DFT results

## PtZn2Ga [P63/mmc, #194]
DFT-PBEsol results
intrinsic resistivity at 300 K: 13.1 μΩ cm

## Sc5AsS4 [Immm, #71]
DFT (r2SCAN) results
intrinsic resistivity at 300 K: 32.0 μΩ cm

## SmGaSb2 [C2221, #20]
DFT (r2SCAN) results
intrinsic resistivity at 300 K: 38.0 μΩ cm

## Zr4N5 [C2/m, #12]
DFT-PBEsol results
intrinsic resistivity at 300 K: 70.4 μΩ cm

## CaCuO2 [P4/mmm], -1.6% biaxial strain in the (110) plane
DFT (r2SCAN) results
intrinsic resistivity at 300 K: 5.9 μΩ cm

## TiSn2 [Fddd, #70]
DFT (r2SCAN) results
intrinsic resistivity at 300 K: 18.9 μΩ cm

## ordered Nb2CSi0.5Sn0.5 [P-6m2, #187]
DFT (r2SCAN) results
intrinsic resistivity at 300 K: 36.5 μΩ cm

## ordered Ta0.5Nb0.5W [Imm2, #44]
DFT (r2SCAN) results
intrinsic resistivity at 300 K: 7.6 μΩ cm